First-principles data

Within r2SCAN with spin–orbit coupling, Ag2SiTe3 (space group Cmc2_1) (remark: The undoped crystal's own electrons and holes change the coefficient by 10 μV/K or more up to 10¹⁹ per cm³ at 900 K, and the second set's often at heavier doping and lower temperature too. Those values hang on the gap, and on giving electrons and holes the same relaxation time. r2SCAN usually makes a gap too narrow. HSE06 gives these bands a gap of 1.12 eV) is found to have a undoped carriers of each sign (600 K) of 3.4e+16 per cm³ and a undoped carriers of each sign (900 K) of 1.2e+18 per cm³.